- monoclinic Al5GaP2As3Sb [Cm, #8]: PET-MAD-S 1.6 (machine-learned potential) volume of the conventional unit cell (Z = 2) 554.3 Å³